MACE-MPA-0 (machine-learned potential) gives HGaO₂ (P2₁3, #198) a volume of the unit cell of 123.9 Å³, a number of formula units Z of 4 and a volume per atom of 7.745 Å³. r2SCAN+rVV10 predicts that SmAsTe (Pnma, #62) has a volume of the conventional unit cell of 313.4 Å³, a number of atoms in the cell of 12 and a volume per atom of 26.12 Å³. PBEsol predicts that BiPd (P63/mmc) has a volume of the conventional unit cell (Z = 2) of 88.39 Å³. SG4 gives Zr₆AgAu (Pm3̄, #200) a unit cell volume of 163.6 Å³, a number of atoms in the cell of 8 and a volume per atom of 20.45 Å³. WC predicts that FeNi (R3̄m, #166) has a conventional cell volume (hexagonal axes, 6 atoms) of 65.00 Å³. PET-OMat-S (machine-learned potential) predicts that W₂S₃ (P2₁/m, #11) has a conventional cell volume (10 atoms) of 166.4 Å³. MACE-MPA-0 (machine-learned potential) gives Mg2TeO5 (Cmcm) a volume of the unit cell (Z = 4) of 400.9 Å³. LDA predicts that PdCoIn₂ (Fm3̄m, #225) has a cell volume (Z = 4) of 248.1 Å³. rev-vdW-DF2 predicts that TaSn₂S₂Se₄ (C2/m, #12) has a cell volume V of 438.4 Å³, a number of formula units Z of 2 and a volume per atom of 24.36 Å³. PBEsol predicts that RuPtO₄ (P2₁/c, #14) has a unit-cell volume of 126.4 Å³, a number of formula units Z of 2 and a volume per atom of 10.53 Å³. HISS predicts that HfTiSi (P6̄2m, #189) has a unit cell volume (9 atoms) of 152.4 Å³. r²SCAN gives Sc₂HfZrAs₄ (P2/m, #10) a unit-cell volume of 161.4 Å³ and a number of formula units Z of 1.